First-principles data

r²SCAN + SOC predicts that KAgS2 (space group C2/c) has a SOC-induced valence-band spin splitting of 0.00 meV, a VB spin-splitting coefficient α of 0.00 eV Å, a conduction-band spin splitting Δc of 0.00 meV and a conduction-band spin-splitting coefficient α of 0.00 eV Å.